Calculated properties

Compound  Symmetry  System  Method  Mean outward relaxation of the nearest neighbours around the defect [angstrom]  Greatest distance moved by any host atom [angstrom]
Al₂NiPtTi₂  No. 187  neutral Ti_Pt defect, 36-atom cell  r2SCAN  0.029  0.160